Simulation summary

YPt₂B (101̄1) surface (P6₂22), top layer YPt, then Pt
functional: r²SCAN
work function: 3.50 eV

Sc₂SbSe₂ (0001) surface (R3̄m)
functional: r²SCAN+rVV10
work function: 6.11 eV

Ti4CN3 (R-3m), (01-18) surface
functional: r²SCAN
work function: 3.05 eV

Pd₅Au₇ (201̄) surface (C2/m)
functional: r²SCAN
work function: 5.23 eV

YHfCu₄ (110) surface (P4/mmm), film thickness 9.4 Å
functional: AM05
work function: 3.23 eV

BaIr₂In₉ (101̄0) surface (P6/mmm), top layer half a layer of BaIn, then 2 In
functional: r²SCAN
work function: 3.29 eV

CoCu₃Al (110) surface (I4mm), film thickness 3.8 Å
functional: GGA-PBEsol
work function: 4.61 eV

La5Ru3Al2 (I213), (211) surface, ending in 2 La over La
functional: r²SCAN
work function: 2.67 eV

Zr₂MoAu (110) surface (P4/mmm), film thickness 4.8 Å
functional: r²SCAN+SOC
work function: 3.96 eV

Ta2Au (P42/mnm), (001) surface, ending in Ta6Au5 over 4 Ta
functional: r²SCAN
work function: 4.63 eV

orthorhombic ruthenium diboride (110) surface, film thickness 7.3 Å
functional: GGA-PBEsol
work function: 5.42 eV

Ba₂Sr₃Pd (100) surface (Immm), film thickness 8.8 Å
functional: HSE12
work function: 2.47 eV

ordered ScSe₀.₅S₀.₅ (011̄2) surface (R3m), top layer Se, then Sc
functional: r²SCAN
work function: 3.66 eV

Sc4CN (P2/m), (11-1) surface
functional: r²SCAN
work function: 3.04 eV

Ba₁₁In₆O₃ (101) surface (I4/mcm), top layer half a layer of Ba, then Ba and In
functional: r²SCAN
work function: 2.20 eV

LuNi₄As₂ (201) surface (P4₂/mnm), without spin polarization
functional: r²SCAN
work function: 4.32 eV

CoNiSi4 (R-3m), (01-12) surface, ending in 2 Si over CoNi
functional: r²SCAN
work function: 4.99 eV

YRh2GeSi (I4mm), (001) surface, ending in Ge over 2 Rh
functional: r²SCAN
work function: 4.54 eV

Ag5BiTe6 (C2/m), (010) surface, 12.4 Å film
functional: HSE
work function: 4.96 eV

HfTiAsP (P-3m1), (11-20) surface, 3.6 Å film
functional: rev-vdW-DF2
work function: 4.93 eV

Mg₃FeAl₉Si₅ (101̄0) surface (P6̄2m), top layer Mg, then Al
functional: r²SCAN
work function: 3.87 eV

TaVGe (Pnma), (010) surface, 6.8 Å film
functional: MGGAC
work function: 4.36 eV

V₃Cr₂Ga (100) surface (P4/mmm), top layer Cr₂Ga, then 3 V
functional: r²SCAN
work function: 3.83 eV

Cr4ZnC2P (P-6m2), (11-20) surface, 4.3 Å film
functional: r²SCAN
remark: doubtful
work function: 4.43 eV